CsScP2Se6 [P212121] by r²SCAN+rVV10 => computed minimum direct band gap 1.90 eV
ScZn/AlGaN2(10-10) Schottky contact by r²SCAN => specific interfacial energy -0.98 J m⁻²
MnV3O8 [Cm], T = 600 K by r²SCAN+U => lattice thermal conductivity 2.6 W m⁻¹ K⁻¹, κ_L (isotopically pure) 2.6 W m⁻¹ K⁻¹, lattice thermal conductivity at a grain size of 100 nm 2.2 W m⁻¹ K⁻¹, thermal diffusivity α (lattice only) 0.79 mm²/s, isochoric heat capacity per unit volume 3.30 MJ/(m³ K), specific-heat-weighted anharmonic phonon linewidth in percent of frequency 7.4
Cs2PbO2 [P-1], T = 300 K by r²SCAN+rVV10 => lattice thermal conductivity 0.67 W m⁻¹ K⁻¹, κ_L (isotopically pure) 0.67 W m⁻¹ K⁻¹, lattice thermal conductivity at a grain size of 100 nm 0.57 W m⁻¹ K⁻¹, thermal diffusivity α (lattice only) 0.48 mm²/s, isochoric heat capacity per unit volume 1.38 MJ/(m³ K), specific-heat-weighted anharmonic phonon linewidth in percent of frequency 5.0